Simulation summary

At the HSE06 level, orthorhombic MgAlTiS4 [Imma] shows a highest Ti on-site moment magnitude within atom-centered spheres of 0.80 μB.
According to HSE06, cubic Cu6CrO8 [Pm-3] has a highest Cr on-site moment magnitude within atom-centered spheres of 2.06 μB, a highest Cu on-site moment magnitude within atom-centered spheres of 0.68 μB and a highest O on-site moment magnitude within atom-centered spheres of 0.24 μB.